DFT results

As3 Mn4 Sb1 (P-6m2) by r²SCAN → D(E_F) with spin-orbit interaction 0.46 per eV per atom
Sc4MgC2Se (P-6m2) by r²SCAN → average partial charge on scandium by Bader partitioning 1.63 e, average partial charge on magnesium by Bader partitioning -0.66 e, average partial charge on carbon by Bader partitioning -2.27 e, average partial charge on selenium by Bader partitioning -1.32 e
C1 Sc1 Si1 Tc2 (Cmcm) by r²SCAN → mean atomic volume 14.0 Å³/atom
intermetallic CrPd4Au (C2/m) by r²SCAN → D(E_F) with spin-orbit interaction 0.96 per eV per atom
Bi2WO6 (bismuth tungstate) (P4_2/mnm) by r2SCAN+SOC → number density of carriers of each sign without doping at 900 K 1.6e+16 cm^-3
CdSO3-II (P21/c) by r²SCAN → mean atomic volume 14.9 Å³/atom
NiPd12Pt3 (P4/mmm) by HSE → calculated band gap 0.00 eV
InNbO4 (indium niobate) (C2/m), (110) slab, 11.1 Å thick film by GGA-PBEsol → surface ionization potential (IP) 6.98 eV
δ-AuSn, uniaxial strain ε = +1% along [0001] by HSE → lowest zone-center optical phonon frequency (negative if imaginary) 52.80 cm⁻¹
intermetallic HfRhBi (F-43m) by r2SCAN+SOC (remark: The undoped crystal's own electrons and holes change the coefficient by 10 μV/K or more up to 10¹⁸ per cm³ at 600 K and up to 10¹⁹ at 900 K, and the second set's often at heavier doping and lower temperature too. Those values hang on the gap, and on giving electrons and holes the same relaxation time. HSE06 gives these bands a gap of 0.76 eV) → thermoelectric power of the undoped crystal at 300 K -421 μV K⁻¹, thermoelectric power of the undoped crystal at 600 K -144 μV K⁻¹, thermoelectric power of the undoped crystal at 900 K -62 μV K⁻¹
InGaS3 (P61) by r²SCAN (remark: signs depend on the cell's orientation) → piezoelectric matrix element e14 (stress-charge form) -0.01 C/m², piezoelectric matrix element e15 (stress-charge form) 0.04 C/m², piezoelectric matrix element e31 (stress-charge form) 0.00 C/m², piezoelectric matrix element e33 (stress-charge form) -0.06 C/m²
Cs1 Ge1 Se4 Sm1 (P2_12_12_1) by HSE (remark: 4f levels left out) → calculated band gap 2.57 eV [experiment: band gap 2.2 eV (orthorhombic)]